- orthorhombic AmPN3 [#20]: r²SCAN cell volume V (Z = 4) 264.0 Å³
- cubic CuS [#225]: PBEsol cell volume V (8 atoms) 110.6 Å³
- tetragonal Cu2LiCsSe3 [#131]: r²SCAN cell volume V 328.7 Å³, number of atoms in the cell 14
- Ta4W3 [Cm]: PET-OMAD-S (machine-learned potential) cell volume V (14 atoms) 234.3 Å³, volume per atom 16.74 Å³
- Li2BaS2 [I4/mmm]: rSCAN cell volume V (Z = 2) 201.9 Å³, volume per atom 20.19 Å³
- monoclinic Al2Cs2As2S [#12]: B3LYP cell volume V (14 atoms) 440.1 Å³
- KAsN2 [Fd-3m]: LDA cell volume V 524.1 Å³, number of formula units Z 8
- Fr3Sb [Fm-3m]: r²SCAN+rVV10 cell volume V (16 atoms) 805.0 Å³
- trigonal LiHF2 [#154]: HSE06 cell volume V (Z = 3) 137.9 Å³
- orthorhombic BiSnAu2 [#59]: r²SCAN+SOC cell volume V 194.4 Å³, number of atoms in the cell 8
- orthorhombic ZrPbO3 [#38]: LDA cell volume V (10 atoms) 140.8 Å³, volume per atom 14.08 Å³
- Ni2Al5 [C2/c]: PET-OMat-S (machine-learned potential) cell volume V 405.2 Å³, number of atoms in the cell 28, volume per atom 14.47 Å³
- monoclinic Ni2RuPtSi4 [#6]: MACE-MPA-0 (machine-learned potential) cell volume V 107.5 Å³, number of atoms in the cell 8
- simple cubic Bi [#221]: PET-OMAD-S (machine-learned potential) cell volume V 33.34 Å³, number of atoms in the cell 1
- L12 LaSn3 [Pm-3m]: r²SCAN cell volume V 110.5 Å³, number of atoms in the cell 4, volume per atom 27.62 Å³
- Ti2CN [Cmmm]: PBE cell volume V 78.69 Å³, number of atoms in the cell 8